Simulation summary

| Formula | Space group | System | Theory | Remark | Result | experiment |
|---|---|---|---|---|---|---|
| Mg2Sr2P3 | C2/m | - | r2SCAN meta-GGA | - | bulk over shear modulus 1.39; longitudinal sound speed 5.87 km/s; transverse sound speed 3.56 km/s; mean sound speed 3.93 km/s; Debye temperature 405 K; minimum lattice thermal conductivity 0.87 W/(m K) | - |
| Y3SiTe2 | Immm | - | r2SCAN meta-GGA | - | resistivity at 300 K 25.0 μΩ cm | - |
| F-43m AlAs(100) on P42/nmc HfO2(001) | - | - | r2SCAN+rVV10 with HSE06 band edges | - | valence offset (film less substrate) 4.25 eV; conduction offset (film less substrate) -0.0752 eV | - |
| Yb2C3N6 | R-3c | - | r2SCAN meta-GGA | - | gap slope with pressure 6.8 meV/GPa; theoretical gap slope with log volume -0.42 eV; theoretical least direct gap slope with log volume -0.30 eV; log moment slope with log volume 0.09; hydrostatic bulk modulus 61.6 GPa | - |
| Bi2SnLa | P4/mmm | - | r2SCAN+rVV10 | - | shear modulus 14.4 GPa; Young's modulus 40.0 GPa; Poisson ratio 0.39; density 9.44 g/cm³; hydrostatic bulk modulus 58.2 GPa; universal anisotropy index 3.0 | - |
| SnMg2Se4 | Cmc21 | - | MACE-MPA-0 (machine-learned potential) | - | bulk modulus 36 GPa | - |
| CdMgTeSe | R3m | electron carriers | r2SCAN + spin-orbit coupling | - | highest power factor over relaxation time (300 K) 1.6 ×10¹⁰ W/(m K² s); highest power factor over relaxation time (600 K) 4.4 ×10¹⁰ W/(m K² s); highest power factor over relaxation time (900 K) 8.0 ×10¹⁰ W/(m K² s) | - |
| IrNa3H6 | Pnma | - | r2SCAN meta-GGA | - | electron Frohlich coupling 3.14; electron polaron binding 131 meV; electron polaron mass 1.3 m_e; mean longitudinal polar phonon 40 meV | - |
| AlAg6Mg | P-6m2 | - | r2SCAN meta-GGA | - | formation energy -0.08 eV per atom | - |
| PtPd3 | I4/mmm | (100) surface, 5.8 Å film | DFT (PBEsol) | - | theoretical band gap 0.00 eV | - |
| ZrReSi | P-62m | - | r2SCAN meta-GGA | - | shear modulus 139 GPa; Young's modulus 345 GPa | - |
| half-Heusler FeVSb | - | - | DFT (PBEsol) | - | lowest optical phonon at the zone centre (negative if imaginary) 223.1 cm⁻¹; mean lattice thermal conductivity at 300 K 23.53 W/(m K); mean lattice thermal conductivity at 300 K with a single isotope of each element 23.76 W/(m K) | thermal conductivity = 13 W/(m K) (half-Heusler, 298 K) |
| Zn5Au2 | C2/c | - | r2SCAN meta-GGA | metallic, and in good metals electrons carry most of the heat | bulk over shear modulus 6.04; longitudinal sound speed 3.46 km/s; transverse sound speed 1.27 km/s; mean sound speed 1.45 km/s; Debye temperature 170 K; minimum lattice thermal conductivity 0.52 W/(m K) | - |
| SnNi4Y | Cmmm | - | r2SCAN meta-GGA | - | shear modulus 66 GPa; Young's modulus 173 GPa | - |
| GaCuTeS | Cc | - | r2SCAN meta-GGA | - | energy above hull 40 meV/atom; cohesive energy 3.48 eV/atom; density 5.38 g/cm³; formation energy with spin-orbit coupling -0.484 eV/atom | - |
| CdFe2Ti | P4/mmm | - | r2SCAN meta-GGA | doubtful | density of states within about 0.2 eV of the Fermi level 0.895 states/eV per atom; mean Fermi velocity 2.849 10⁵ m/s; spin polarisation near the Fermi level -46.16 %; shear modulus (Hill average) 50.82 GPa; Young's modulus (Hill average) 130.8 GPa; elastic constant C11 140.6 GPa | - |